Formula & Symmetry & System & Functional & Remark & Result \\
\hline
C1 N2 O2 Y2 & P-3m1, No. 164 & evaluated at temperature T = 300 K & r²SCAN & - & lattice thermal conductivity along the a axis 11 W/(m·K); κ_L along b 11 W/(m·K); lattice thermal conductivity κ_l in the c direction 6.2 W/(m·K) \\
Ca1 H4 Na1 Rb1 & I4mm, No. 107 & - & PET-MAD-S 1.6 (machine-learned potential) & - & softest optical mode frequency at q = 0 (negative if unstable) -153.4 cm⁻¹ \\
Cl6 K3 Np1 & P2_1/c, No. 14 & - & HSE06 & - & calculated VBM–CBM gap 3.82 eV \\
TiNbN2 & P4/mmm & dilute Al solute & r²SCAN & it replaces Nb & ΔH_soln (at solute saturation) 0.21 eV; volume change ΔV -4.9 Å³ per solute atom \\